Zr4TeSe3 (space group I4mm) | RPA@r²SCAN | mixing enthalpy with respect to P4/nmm ZrTe and P4/nmm ZrSe: 30.43 meV atom⁻¹